Simulation summary

According to AMSET without the carriers' screening of phonons (r²SCAN's bands fitted to HSE06's, with spin-orbit coupling), MgCd7Te16 [P-1] has a μn at 900 K from AMSET of 11 cm2/V·s, a peak n-type thermoelectric power factor S²σ at 900 K from AMSET of 12.0 μW/(cm K²), a S (AMSET, ne = 10¹⁹ cm⁻³, T = 900 K) of -462 μV K⁻¹, a ZT at optimal n-type doping (T = 900 K, assumed κL) of 0.86, an AMSET-calculated n-type mobility at 900 K along the axis with the second-highest mobility of 11 cm2/V·s and an electron POP scattering rate at 900 K (undoped crystal) of 209.4 per ps.